Ca2InN4P (Pmn2_1) / EV93 / effective mass of electrons 0.30 m0
CsF6ScV (Imma) / r2SCAN+U / effective mass of electrons 5.30 m0
TePI (P3m1) / rVV10 (remark: doubtful) / effective mass of electrons 0.20 m0
Mg2AgF5 (Cmcm) / PBEsol / effective mass of electrons 0.55 m0
cubic perovskite CrLaO3 / r2SCAN+U / effective mass of electrons 0.65 m0
Cl6PuSc2 (C2/m) / r2SCAN+rVV10 / effective mass of electrons 5.10 m0
Ni3(SeO3)3·H2O (P-1) / r2SCAN+U / effective mass of electrons 23.00 m0
LiNiSiY (F-43m) / rSCAN / effective mass of electrons 0.63 m0